Calculated properties

r2SCAN meta-GGA predicts that MgZrNiZn [F4̄3m] has a zirconium 4d density of states at the Fermi energy per eV per zirconium atom of 1.01, a nickel 3d density of states at the Fermi energy per eV per nickel atom of 0.47 and a zinc 3d density of states at the Fermi energy per eV per zinc atom of 0.019.